Within DFT (r2SCAN), orthorhombic ordered Sr₀.₅Ca₁.₅Si (Pmc2₁, no. 26) is found to have a static k value of 25.4. In(110) deposited on c-BN(110) was studied in r2SCAN+rVV10, where its minimum distance across the interface d_min equals 2.40 Å and its potential step due to the interface dipole equals -0.61 eV. monoclinic La₂BC (C2/m, no. 12) was studied in r2SCAN+rVV10, where its n(La 5d) per atom summed over filled states equals 1.9, its centroid of the occupied La 5d PDOS (EF = 0) equals -2.03 eV, its n(La 4f) per atom summed over filled states equals 0.2, its centroid of the occupied La 4f PDOS (EF = 0) equals -1.92 eV, its n(B 2p) per atom summed over filled states equals 2.3 and its n(C 2p) per atom summed over filled states equals 3.1. The (103) surface plane of tetragonal LaScGe (I4/mmm, no. 139) (Ge termination above La) was studied in DFT (r2SCAN), where its electron work function equals 3.78 eV.